- Cs2UI5Cl (I4mm): r2SCAN+U shifted to the HSE06 gap theoretical optical absorption onset relative to Eg 0.10 eV, direct absorption edge (α = 10 μm⁻¹) 4.17 eV, direct contribution to the absorption coefficient at 589 nm 0.00 per μm, theoretical maximum power conversion efficiency of a 0.5 μm thick solar cell from direct absorption 7.0 %
- BaSr2As2 (P-3m1): r2SCAN+rVV10 shifted to the HSE06 gap theoretical optical absorption onset relative to Eg 0.14 eV, direct absorption edge (α = 10 μm⁻¹) 2.51 eV, direct contribution to the absorption coefficient at 589 nm 0.00 per μm, theoretical maximum power conversion efficiency of a 0.5 μm thick solar cell from direct absorption 17.7 %
- MnHfV2O6 (P1): r2SCAN+U shifted to the HSE06 gap theoretical optical absorption onset relative to Eg 0.03 eV, direct absorption edge (α = 10 μm⁻¹) 2.77 eV, direct contribution to the absorption coefficient at 589 nm 0.00 per μm, theoretical maximum power conversion efficiency of a 0.5 μm thick solar cell from direct absorption 11.1 %
- K2HoScTe4 (P2/m): r2SCAN+rVV10 shifted to the HSE06 gap (remark: 4f levels left out) theoretical optical absorption onset relative to Eg 0.62 eV, direct absorption edge (α = 10 μm⁻¹) 2.54 eV, direct contribution to the absorption coefficient at 589 nm 0.47 per μm, theoretical maximum power conversion efficiency of a 0.5 μm thick solar cell from direct absorption 14.8 %
- Cd4MnS5 (R3m): r2SCAN+rVV10 shifted to the HSE06 gap theoretical optical absorption onset relative to Eg 0.12 eV, direct absorption edge (α = 10 μm⁻¹) 3.66 eV, direct contribution to the absorption coefficient at 589 nm 0.00 per μm, theoretical maximum power conversion efficiency of a 0.5 μm thick solar cell from direct absorption 13.7 %
- Na2SeI6 (R-3): r2SCAN+rVV10 shifted to the HSE06 gap theoretical optical absorption onset relative to Eg 0.08 eV, direct absorption edge (α = 10 μm⁻¹) 2.44 eV, direct contribution to the absorption coefficient at 589 nm 0.00 per μm, theoretical maximum power conversion efficiency of a 0.5 μm thick solar cell from direct absorption 14.0 %
- Rb2PuI4Br2 (C2/m): r2SCAN+rVV10 shifted to the HSE06 gap theoretical optical absorption onset relative to Eg 0.23 eV, direct absorption edge (α = 10 μm⁻¹) 2.36 eV, direct contribution to the absorption coefficient at 589 nm 6.7 per μm, theoretical maximum power conversion efficiency of a 0.5 μm thick solar cell from direct absorption 23.3 %
- KIBr4 (I4/mcm): r2SCAN+rVV10 shifted to the HSE06 gap theoretical optical absorption onset relative to Eg 0.12 eV, direct absorption edge (α = 10 μm⁻¹) 2.80 eV, direct contribution to the absorption coefficient at 589 nm 0.00 per μm, theoretical maximum power conversion efficiency of a 0.5 μm thick solar cell from direct absorption 9.0 %
- ThAg2P2 (P-3m1): r2SCAN shifted to the HSE06 gap theoretical optical absorption onset relative to Eg 0.40 eV, direct absorption edge (α = 10 μm⁻¹) 1.93 eV, direct contribution to the absorption coefficient at 589 nm 24 per μm, theoretical maximum power conversion efficiency of a 0.5 μm thick solar cell from direct absorption 19.4 %
- Cs2TlSbBr6 (P21/c): r2SCAN+rVV10 shifted to the HSE06 gap theoretical optical absorption onset relative to Eg 0.07 eV, direct absorption edge (α = 10 μm⁻¹) 2.71 eV, direct contribution to the absorption coefficient at 589 nm 1.9 per μm, theoretical maximum power conversion efficiency of a 0.5 μm thick solar cell from direct absorption 21.3 %
- C10H18MnN4O10 (C2/m): r2SCAN+U+rVV10 shifted to the HSE06 gap theoretical optical absorption onset relative to Eg 2.20 eV, direct absorption edge (α = 10 μm⁻¹) 5.21 eV, direct contribution to the absorption coefficient at 589 nm 0.00 per μm, theoretical maximum power conversion efficiency of a 0.5 μm thick solar cell from direct absorption 1.6 %
- SmPaSe4 (C2/m): r2SCAN+rVV10 shifted to the HSE06 gap (remark: 4f levels left out) theoretical optical absorption onset relative to Eg 0.35 eV, direct absorption edge (α = 10 μm⁻¹) 2.68 eV, direct contribution to the absorption coefficient at 589 nm 0.30 per μm, theoretical maximum power conversion efficiency of a 0.5 μm thick solar cell from direct absorption 15.7 %